Computed values

ZrGa3 in I4/mmm, tetragonal, substitutional aluminum on the gallium site (AlGa) (site 2 of 2), 16.7% Al by r2SCAN meta-GGA => lattice constant a 3.901 Å, lattice constant c 9.009 Å, mean distance from the doped site to its 12 nearest neighbours 2.903 Å, change in volume per atom -0.271 %
TaVN2 in Imm2 by GGA-PBEsol => lattice constant a 2.847 Å, lattice constant b 5.501 Å, lattice constant c 4.893 Å, density 11.26 g/cm³, mean distance to the nearest neighbour 2.120 Å